At the r2SCAN level, BaCu₂Ge (barium copper germanide) [Pmmn] shows a unit-cell volume of 174.2 Å³ and a number of formula units Z of 2.